First-principles data

Formula & Symmetry & Method & Remark & Unit cell volume [Å³] & Number of formula units Z \\
\hline
Mn2Co3PtNi2 & Pmm2 & HSE06 & doubtful: it relaxed to a cell whose proportions differ from the given one's by over 8% & 106.0 & 1 \\